{"formula": "C12H10Cl2HgN2O4", "sg": "P-1, No. 2", "case": "mobile electrons", "xc": "r2SCAN with spin–orbit coupling", "remark": "The electrons are so heavy that they may hop rather than move in bands, which the calculation assumes", "Seebeck coefficient at 900 K and a carrier concentration of 1e+18 cm⁻³ [μV/K]": -765, "Seebeck coefficient at 900 K and a carrier concentration of 1e+19 cm⁻³ [μV/K]": -566, "Seebeck coefficient at 900 K and a carrier concentration of 1e+20 cm⁻³ [μV/K]": -368, "Seebeck coefficient at 900 K and a carrier concentration of 1e+21 cm⁻³ [μV/K]": -173}
{"formula": "Ba2ZnHfS5", "sg": "Cmc2_1, No. 36", "case": "positive charge carriers (holes)", "xc": "r2SCAN with spin–orbit coupling", "remark": "The undoped crystal's own electrons and holes change the coefficient by 10 μV/K or more up to 10¹⁸ per cm³ at 900 K, and the second set's often at heavier doping and lower temperature too. Those values hang on the gap, and on giving electrons and holes the same relaxation time. r2SCAN usually makes a gap too narrow. HSE06 gives these bands a gap of 1.90 eV", "Seebeck coefficient at 900 K and a carrier concentration of 1e+18 cm⁻³ [μV/K]": 718, "Seebeck coefficient at 900 K and a carrier concentration of 1e+19 cm⁻³ [μV/K]": 532, "Seebeck coefficient at 900 K and a carrier concentration of 1e+20 cm⁻³ [μV/K]": 338, "Seebeck coefficient at 900 K and a carrier concentration of 1e+21 cm⁻³ [μV/K]": 163}